First-principles data

Task: estimate the B1WC result for Ga3AlN2P2 (space group Cm) (+1.5% uniaxial strain along [010], other dimensions held).
Answer: computed E_gap 1.00 eV